First-principles data

formula	space group	theory	remark	result
MgCdTe2	Pmn21	MACE-MPA-0 (machine-learned potential)	-	volume of the conventional unit cell 286.4 Å³; number of formula units Z 2; volume per atom 35.79 Å³
monoclinic C2HfN2TaZr2	#12	r²SCAN	-	cell volume V (Z = 4) 383.2 Å³; volume per atom 11.97 Å³
NiWF6	R-3	r2SCAN+U	-	unit cell volume (hexagonal axes) 307.4 Å³; number of formula units Z 3; volume per atom 12.81 Å³
B2 IrAl	Pm-3m	revPBE	-	volume of the unit cell 27.69 Å³; number of atoms in the cell 2
rhombohedral AlBP2	#160	r2SCAN-L	-	volume of the unit cell (hexagonal axes) 191.5 Å³; number of atoms in the cell 12; volume per atom 15.96 Å³
rhombohedral FeLa3MnO14Sb3	#166	GGA-PBEsol	-	unit cell volume (hexagonal axes) 870.2 Å³; number of formula units Z 3
orthorhombic CuO4Se	#63	MACE-MPA-0 (machine-learned potential)	-	cell volume 311.7 Å³; number of atoms in the cell 24
tetragonal ordered Sn0.2Si0.8C	#119	GGA-PBEsol	-	unit cell volume (20 atoms) 226.4 Å³
tetragonal Mn2NPt	#119	r²SCAN	-	unit-cell volume (8 atoms) 101.1 Å³; volume per atom 12.64 Å³
alpha-Zr	#194	GGA-PBE	-	volume of the conventional unit cell 46.78 Å³; number of atoms in the cell 2; volume per atom 23.39 Å³
Heusler HfInPd2	-	optB88-vdW	-	unit cell volume 286.9 Å³; number of atoms in the cell 16; volume per atom 17.93 Å³
tetragonal Co2NbPt	#139	r²SCAN	-	conventional cell volume 110.9 Å³; number of atoms in the cell 8; volume per atom 13.86 Å³
rhombohedral MnNi	#166	GGA-PBEsol	doubtful	unit cell volume (hexagonal axes) 61.75 Å³; number of formula units Z 3
gamma-MnP4	-	r²SCAN	-	unit cell volume (Z = 8) 580.0 Å³
AlSiCN	P3m1	DFT-LDA	-	unit cell volume 40.97 Å³; number of formula units Z 1; volume per atom 10.24 Å³
cubic O2V	#225	CHGNet 0.3.0 (machine-learned potential)	-	volume of the unit cell 111.2 Å³; number of formula units Z 4
InNbCN	P-6m2	PET-MAD-S 1.6 (machine-learned potential)	-	volume of the conventional unit cell 95.52 Å³; number of atoms in the cell 8; volume per atom 11.94 Å³
α-GeTa3	-	r²SCAN	-	volume of the conventional unit cell 553.0 Å³; number of formula units Z 8; volume per atom 17.28 Å³
orthorhombic CoNbNi	#63	r²SCAN	-	volume of the conventional unit cell (Z = 4) 156.5 Å³
Ta3Sn	Pm-3m	PET-OMat-S (machine-learned potential)	-	volume of the unit cell 75.56 Å³; number of formula units Z 1
yavapaiite-type BaGeO8P2	-	r²SCAN	-	volume of the conventional unit cell 312.9 Å³; number of atoms in the cell 24; volume per atom 13.04 Å³
CsMnCl3	P63/mmc	r2SCAN+U+rVV10	-	unit cell volume (Z = 2) 277.3 Å³
monoclinic HfSe8TaTi2	#12	rev-vdW-DF2	-	unit cell volume 537.5 Å³; number of atoms in the cell 24
WSSe	P3m1	PET-OMat-S+D3(BJ) (machine-learned potential)	-	cell volume V (Z = 4) 224.8 Å³